DFT results

When BiNiO₄ [I4₁md, #109] is calculated with MACE-MPA-0 (machine-learned potential), the conventional cell volume is 298.8 Å³ and the number of formula units Z is 4.
We ran PET-OMAD-S (machine-learned potential) on VNb₃C₂N₂ [P3m1, #156] and found that its conventional cell volume is 83.36 Å³ and its number of atoms in the cell is 8.
We ran r2SCAN+rVV10+SOC on Be2Ge2P3Bi [C2] and found that its conventional cell volume is 312.2 Å³ and its number of atoms in the cell is 16.
When Al₂InBN₄ [P4̄2m, #111] is calculated with PET-OMAD-S (machine-learned potential), the conventional cell volume is 81.90 Å³ and the number of formula units Z is 1.
When RuFeTe4 [P2/m] is calculated with PBEsol+U, the conventional cell volume is 132.9 Å³ and the number of atoms in the cell is 6.
We ran HSE06 hybrid DFT on Cu₂Mg₂Ba₃Sb₄ [P3̄m1, #164] and found that its conventional cell volume (Z = 1) is 336.8 Å³ and its volume per atom is 30.62 Å³.
When Hf₂SnBaO₆ [P4/mmm, #123] is calculated with DFT-LDA, the conventional cell volume (Z = 1) is 137.1 Å³ and the volume per atom is 13.71 Å³.
We ran vdW-DF-C09 on SiO₂ [I4₁/amd, #141] and found that its conventional cell volume (12 atoms) is 105.1 Å³.
When C₂H₁₀N₂OS₃W [P2₁/c, #14] is calculated with r2SCAN+D3(BJ), the conventional cell volume is 863.4 Å³ and the number of formula units Z is 4.
We ran r2SCAN meta-GGA on CaLi₂Ge [Fm3̄m, #225] and found that its conventional cell volume is 286.1 Å³ and its number of atoms in the cell is 16.
We ran HSE06 hybrid DFT on BiAg₂Ca₄SbS₈ [C2/m, #12] and found that its conventional cell volume is 724.9 Å³ and its number of formula units Z is 2.
We ran GGA-PBE on As₂SbTe₂S [P3̄m1, #164] and found that its conventional cell volume is 151.6 Å³ and its number of atoms in the cell is 6.
We ran rVV10 on SnPtSeS₂ [C2/m, #12] and found that its conventional cell volume (20 atoms) is 507.1 Å³.
When AgKAsCl₆ [C2, #5] is calculated with HSE06 hybrid DFT, the conventional cell volume is 550.3 Å³ and the number of formula units Z is 2.
We ran r2SCAN meta-GGA on Ca3AlSb3 [Pnma] and found that its conventional cell volume is 832.2 Å³ and its number of formula units Z is 4.
We ran r2SCAN meta-GGA on VK₂F₆ [I4/mmm, #139] and found that its conventional cell volume is 274.1 Å³ and its number of formula units Z is 2.